Computed values

Formula	Symmetry	Functional	Single-crystal elastic constant C33 [GPa]	Single-crystal elastic constant C44 [GPa]	VRH Poisson's ratio	Polycrystalline longitudinal sound velocity [km s⁻¹]	Transverse sound velocity vt of the polycrystalline aggregate [km s⁻¹]	Debye temperature ΘD from the average sound velocity [K]	lab value
wurtzite cadmium telluride	P6₃mc, #186	PBEsol	71.27	11.81	0.351	3.216	1.540	158.8	CdTe (F-43m): Debye temperature = 162.7 K (single crystal, from elastic constants); CdTe (zincblende, F-43m): Poisson's ratio = 0.41, longitudinal speed of sound = 3.35 km/s, transverse speed of sound = 1.7 km/s (300 K)
rhombohedral RbO₃Br	R3m, #160	PBEsol	24.83	13.87	0.228	3.066	1.820	230.5	-